Simulation summary

r2SCAN+D4 gives ScZr₄Cl₅ (scandium zirconium chloride) in No. 2 a total spin moment of 0.00 μB per formula unit.

HSE06 predicts that NiPbF6 in R-3 (remark: other calculations of this phase find no net moment) has a total spin moment of 2.0 μB per formula unit.

r2SCAN predicts that Sc2Mn2PbSi in Imma (remark: another spin order may be lower) has a total spin moment of 7.50 μB per formula unit.

HSE06+D3 gives Ge6Sb3As in R3m a total spin moment of 0.00 μB per formula unit.

r2SCAN gives NaLiCuSb (sodium lithium copper antimonide) in No. 216 a total spin moment of 0.00 μB per formula unit.

r2SCAN+rVV10 predicts that RbSr10SnSb9 in Cc has a total spin moment of 0.00 μB per formula unit.

r2SCAN gives Ba3SrCuO5 in Imm2 a total spin moment of 0.00 μB per formula unit.

r2SCANh gives NbNOF₆ in No. 2 a total spin moment of 0.00 μB per formula unit.

r2SCAN predicts that NbMoN (niobium molybdenum nitride) in No. 109 has a total spin moment of 0.00 μB per formula unit.

r2SCAN+SOC predicts that B19 TiAu in Pmma (remark: other calculations of this phase find no net moment) has a total spin moment of 1.12 μB per formula unit.

r2SCAN predicts that KRh5P3 in P4/nmm has a total spin moment of 0.00 μB per formula unit.

BLYP predicts that TiFeGa intermetallic in No. 107 (remark: another spin order may be lower) has a total spin moment of 0.85 μB per formula unit.

r2SCAN+U gives NiSc₂O₄ (nickel scandium oxide) in No. 14 a total spin moment of 0.00 μB per formula unit.

r2SCAN+rVV10 gives CsSnS₃ (cesium tin sulfide) in No. 2 a total spin moment of 0.00 μB per formula unit.

TM gives V₂CrB₆ (vanadium chromium boride) in No. 191 a total spin moment of 0.98 μB per formula unit.

r2SCAN predicts that Sc₄Be₃Ge₄ (scandium beryllium germanide) in No. 156 has a total spin moment of 0.00 μB per formula unit.